crystal  space group  system  functional  remark  result  measured
zinc-blende ZnS  -  -1% uniaxial strain along [110]  PBE+D4+U  -  electron band mass 0.20 mₑ  unstrained ZnS (cubic, F-43m): electron mass 0.34 m_e
triclinic (PO2I2)(P2I5)  P1, no. 1  -  optB86b-vdW  -  formation enthalpy -0.4 eV/atom  -
tetragonal silver(I,III) oxide (AgO)  P42/mmc, no. 131  -  PET-OMat-S (machine-learned potential)  -  lowest zone-center optical phonon frequency (negative if imaginary) 106.7 cm^-1  -
rhombohedral PtNiSi4  R-3m, no. 166  -  PET-OMat-S (machine-learned potential)  without LO-TO splitting  highest phonon wavenumber at q = 0 (without LO–TO splitting) 361 cm^-1  -
cubic potassium hexafluoronickelate (K2NiF6)  Fm-3m, no. 225  -  r2SCAN+rVV10  -  mean atomic volume 14 Å^3/atom  -
monoclinic NaLi2NbO4  Pc, no. 7  no spin  r²SCAN  -  crystallographic density Dx 3.20 g/cm^3; cohesive energy Ec 5.27 eV/atom  -
monoclinic GdMgBC2  C2/m, no. 12  -  r²SCAN  -  mean atomic volume 14 Å^3/atom  -
tetragonal Rb2PtBr5  P4/mmm, no. 123  -  r2SCAN+rVV10  -  mean atomic volume 34 Å^3/atom  -
monoclinic MnNbBr6  C2, no. 5  u: 4.0, double counting: following, kelvin: 600  PBEsol+DMFT at 600 K with U = 4 eV, paramagnetic  -  DMFT-calculated electronic gap of the paramagnet 0.0 eV; largest long-lived local moment of the paramagnet along a single axis from dynamical mean-field theory 4.8 Bohr magnetons; maximum instantaneous local moment along a single axis (DMFT) 4.80 Bohr magnetons  -
cubic lead magnesium tungstate (Pb2MgWO6)  Fm-3m, no. 225  -  TASK  -  calculated band gap Eg 3.3 eV  -
orthorhombic B2OS2  Cmcm, no. 63  -  r2SCAN+rVV10  -  formation enthalpy -1.1 eV/atom  -
monoclinic ordered Mg0.5Zn0.5Br2  C2/m, no. 12  two-dimensional (2D) nanosheet, 3 layers  PET-OMAD-S+D3(BJ) (machine-learned potential)  -  cleavage energy Ecl 0.3 J m-2  -
cubic Li2CuSb  F-43m, no. 216  +1% uniaxial strain along [111]  GGA-PBEsol  without LO-TO splitting  highest phonon wavenumber at q = 0 (without LO–TO splitting) 367 cm^-1  -
triclinic CsRb(SCN)2  P1, no. 1  -  r²SCAN  -  net spin moment 0.0 μ_B/atom  -
NbVSi  P3m1  -  GGA-PBE  -  D(E) averaged from about 0.2 eV below to about 0.2 eV above EF 0.642 states/eV per atom; average Fermi velocity 4.192 10⁵ m/s  -
tetragonal Ag2CuAl  I-4m2, no. 119  -  r²SCAN  -  formation enthalpy 0.0 eV/atom  -